Simulation summary

wolframite-type MgWO₄ | r2SCAN meta-GGA | depth of the self-trapped electron's level 1.25 eV | electron self-trapping energy 0.39 eV | self-trapping energy of an electron on a metal or metalloid 0.39 eV